Calculated properties

Crystal; Space group; Theory; Volume of the unit cell (6 atoms) [Å³]; Volume per atom [Å³]
TiHfS4; P-6m2; HSE06+D3(BJ); 118.6; 19.76